NiZnAl2 (Pnma) / DFT (r2SCAN) / mean atomic volume 14.2 Å³/atom
Ra2EuTeO6 (Fm-3m) / DFT (r2SCAN) / Re(ε) at 633 nm 3.8 / imaginary part of the dielectric constant at a wavelength of 633 nm 0.00
LaMg4Ge2 (P4_2/mnm) / DFT (r2SCAN) / volume-normalised absorption cross-section of a small spherical particle in water over 400–700 nm 15 μm²/μm³ / volume-normalised absorption cross-section of a small spherical particle in water over 700–1350 nm 5.4 μm²/μm³
LaNb2Co9 (R-3m) / DFT (r2SCAN) / magnetic moment on the lanthanum atom -0.21 μB / magnetic moment on the niobium atom 0.03 μB